formula & space group & functional & ρλ along the worst axis [×10⁻¹⁶ Ω m²] \\
\hline
Y2Ag3Zn & Pmm2 & DFT-r2SCAN & 16.0 \\
YCoIn$_4$Ga & P4/mmm & DFT-r2SCAN & 27.3 \\